Simulation summary

wurtzite-stannite copper cadmium germanium sulfide; the Bethe-Salpeter equation for an X-ray absorption spectrum (on r²SCAN's bands) (remark: at one of S's 3 sites); cross-section at the first peak of the S K edge by the Bethe-Salpeter equation 0.21 Mb